First-principles data

At the HSE06 + spin-orbit coupling level, As4Se7Sn (P-3m1) shows a undoped Seebeck coefficient with scattering by density of states (300 K) of -684 μV/K, a undoped Seebeck coefficient with scattering by density of states (600 K) of -345 μV/K and a undoped Seebeck coefficient with scattering by density of states (900 K) of -225 μV/K.
At the HSE06 + spin-orbit coupling level, Sb4Se3Te3 (Cm) shows a undoped conductivity over relaxation time (best conducting, 300 K) of 0.24 ×10¹⁸ per Ω m s, a undoped conductivity over relaxation time (best conducting, 600 K) of 0.86 ×10¹⁸ per Ω m s, a undoped conductivity over relaxation time (best conducting, 900 K) of 2.1 ×10¹⁸ per Ω m s, a undoped conductivity over relaxation time (second, 300 K) of 0.21 ×10¹⁸ per Ω m s, a undoped conductivity over relaxation time (second, 600 K) of 0.78 ×10¹⁸ per Ω m s and a undoped conductivity over relaxation time (second, 900 K) of 2.0 ×10¹⁸ per Ω m s.
At the r2SCAN+D3(BJ)+SOC level, Hf2Ge (I4/mcm) (-3% uniaxial strain along [110]) shows an energy relative to the unstrained cell of 12.92 meV/atom and a uniaxial stress, positive in tension of -7.372 GPa.
According to r²SCAN, GaHf6Zn (P4/mmm) has an elastic constant (C11) of 176 GPa, an elastic constant (C12) of 78.9 GPa, an elastic constant (C13) of 79.8 GPa, an elastic constant (C33) of 174 GPa, an elastic constant (C44) of 72.7 GPa and an elastic constant (C66) of 72.2 GPa.
At the PBEsol level, HgTe (Pmmn) shows a lowest optical phonon at the zone centre (negative if imaginary) of 14.21 cm⁻¹.
At the r²SCAN level, a neutral Ti vacancy in Mg4TiN4 (P-1) (Ti-rich) shows a unrelaxed formation energy of 12.24 eV and a change of net moment of 2 μB.
At the r²SCAN level, K3O6PuSr2 (C2/m) shows a sizes of spin moments (with spin-orbit coupling, Pu) of 2.59 μB.
At the r2SCAN+U level, CoCs2O4Zn (Fddd) shows a nearest neighbours (Co–O) of 1.82 Å, a nearest neighbours (Zn–O) of 1.96 Å and a nearest neighbours (Cs–O) of 3.23 Å.
According to r2SCAN+rVV10, AlCuNiZr (P6_3mc) has a volume of 14.7 Å³/atom.
At the mBJ level, Ni2In-type SrF2 (P63/mmc) shows a median energy of the optical transitions of 19.37 eV.
According to HISS, the (100) surface of CoSnTi (Pnma) (12.4 Å thick film) has a work function of 4.25 eV.
At the G0W0@r2SCAN (with r2SCAN's spin-orbit coupling added) level, Be2H3NTe2 (Cmc2_1) shows a theoretical least direct gap by G0W0 with spin-orbit coupling of 3.57 eV and a theoretical excess of the least direct gap over the band gap by G0W0 with spin-orbit coupling of 0.00 eV.
According to r²SCAN, Fr2TaPo3O12 (R-3m) has a mean Bader charge (Fr) of 0.93 e, a mean Bader charge (Ta) of 3.04 e, a mean Bader charge (Po) of 2.95 e and a mean Bader charge (O) of -1.15 e.
According to r²SCAN, the (110) surface of LiAl2VN4 (Pmn21) has a surface energy of 1.65 J/m2.
At the r2SCAN + spin-orbit coupling level, electrons in Cu2HgSnS4 (I-42m) (remark: The undoped crystal's own electrons and holes change the coefficient by 10 μV/K or more up to 10¹⁸ per cm³ at 300 K, up to 10¹⁹ at 600 K and up to 10¹⁹ at 900 K, and the second set's often at heavier doping and lower temperature too. Those values hang on the gap, and on giving electrons and holes the same relaxation time. r2SCAN usually makes a gap too narrow. HSE06 gives these bands a gap of 0.70 eV) shows a highest power factor over relaxation time (with a coefficient of at least 100 microvolt per K, 900 K) of 7.3 ×10¹⁰ W/(m K² s).
According to r²SCAN, ScMgAu2Zn2 (P-3m1) has a unscreened plasma energy of free electrons of 6.07 eV, a least unscreened plasma energy over polarisations of 6.02 eV, a lowest plasmon of 11.53 eV, a plasmonic quality −ε1/ε2 at 633 nm of 0.45, a sunlight absorbed by an opaque piece of 33 % and a daylight through a 10 nm film of 33 %.